First-principles data

HSE06 with spin-orbit coupling run on CdZnSn2Sb4 (I-4) finished: HSE06 direct–fundamental gap difference including SOC = 0.00 eV, HSE06 band gap reduction due to spin-orbit coupling = 0.25 eV, HSE06 gap w/o SOC = 0.32 eV
HSE06 with spin-orbit coupling run on orthorhombic GeSeS2 (#19) finished: HSE06 direct–fundamental gap difference including SOC = 0.02 eV, HSE06 band gap reduction due to spin-orbit coupling = 0.01 eV